DFT results

r2SCAN run on SnSi₃ (P3m1) finished: unit-cell volume = 93.99 Å³, number of atoms in the cell = 4
PBE+U run on Pb₂Fe₃O₅ (P2/m) finished: unit cell volume (10 atoms) = 149.9 Å³
PET-OMAD-S (machine-learned potential) run on SiGe₃ (P3m1) finished: cell volume = 176.0 Å³, number of atoms in the cell = 8, volume per atom = 22.00 Å³
PBE run on TiNbSi₄ (I4/mmm) finished: unit cell volume = 200.3 Å³, number of formula units Z = 2
PET-MAD-S 1.6 (machine-learned potential) run on Cd₄SSeTe₂ (R3m) finished: unit cell volume (hexagonal axes) = 743.1 Å³, number of atoms in the cell = 24
r²SCAN+rVV10 run on PdSnTe₃ (P2₁/m) finished: conventional cell volume = 290.9 Å³, number of formula units Z = 2
r2SCAN run on FeNi2Si2 (P-3m1) finished: cell volume V (Z = 1) = 60.35 Å³
PBEsol run on MoFeGa (I4mm) (remark: doubtful) finished: unit cell volume = 77.74 Å³, number of atoms in the cell = 6
MACE-MPA-0 (machine-learned potential) run on CdTiGa₂ (P4/mmm) finished: cell volume V = 67.80 Å³, number of atoms in the cell = 4
r2SCAN run on V19S36 (P1) finished: unit-cell volume (55 atoms) = 1009 Å³
PET-OMAD-S (machine-learned potential) run on LiTiPd₂ (Fm3̄m) finished: unit-cell volume = 224.8 Å³, number of atoms in the cell = 16
HSE06 run on Tb7BiO12 (Pcca) finished: unit cell volume (80 atoms) = 1232 Å³
PET-OMat-S (machine-learned potential) run on MgZnSe₂ (R3m) finished: volume of the unit cell (hexagonal axes) = 303.5 Å³, number of atoms in the cell = 12
PBEsol run on KSbSeTe (R3m) finished: unit cell volume (hexagonal axes, 12 atoms) = 378.5 Å³
EAM (force field) run on Ta₃W₄Mo (P4/mmm) finished: cell volume V = 132.3 Å³, number of formula units Z = 1
AM05 run on Pt2Si (P-62m) finished: unit cell volume = 128.7 Å³, number of formula units Z = 3
PBEsol run on AgTe₃ (Im3̄m) finished: conventional cell volume (8 atoms) = 217.7 Å³
rev-vdW-DF2 run on Hf₃TiO₈ (Pm3̄m) finished: conventional cell volume = 124.8 Å³, number of formula units Z = 1
PBEsol run on ScAuZr₂O₆ (I4̄2m) finished: unit cell volume (20 atoms) = 248.6 Å³
BEEF-vdW run on orthorhombic I finished: unit-cell volume = 399.6 Å³, number of atoms in the cell = 8, volume per atom = 49.95 Å³
r2SCAN run on LiPdBi (F4̄3m) finished: unit cell volume (12 atoms) = 253.3 Å³
HSE06+D3(BJ) run on HfTh₂O₃I₆ (Cm) finished: volume of the unit cell (Z = 2) = 618.8 Å³
SOGGA run on La₂Zn₅Al₃ (P4̄m2) finished: unit cell volume (Z = 1) = 192.1 Å³
MACE-MPA-0 (machine-learned potential) run on KLiBi₂O₆ (R32) finished: unit cell volume (hexagonal axes) = 426.0 Å³, number of formula units Z = 3
LDA run on Re₃Ag (Cmmm) finished: conventional cell volume (Z = 2) = 119.2 Å³
rev-vdW-DF2 run on V₂S₅ (Pmmn) finished: volume of the unit cell = 343.0 Å³, number of formula units Z = 2
r2SCAN run on orthorhombic Fe₃B finished: conventional cell volume (Z = 4) = 159.0 Å³, volume per atom = 9.940 Å³
PBEsol run on Nb₆AlSiC₄ (P6̄m2) finished: unit cell volume = 155.6 Å³, number of formula units Z = 1
r2SCAN run on Lu₃HfCN₃ (R3m) finished: unit cell volume (hexagonal axes, 24 atoms) = 314.4 Å³
r2SCAN run on ScNi₂B₂C (I4/mmm) finished: volume of the unit cell (12 atoms) = 120.0 Å³, volume per atom = 9.998 Å³
r2SCAN run on AsSnPS₆ (R3) finished: volume of the conventional unit cell (hexagonal axes) = 558.9 Å³, number of formula units Z = 3, volume per atom = 20.70 Å³
HSE06 run on Ta4AlW5 (P4/mmm) finished: unit cell volume (10 atoms) = 164.9 Å³, volume per atom = 16.49 Å³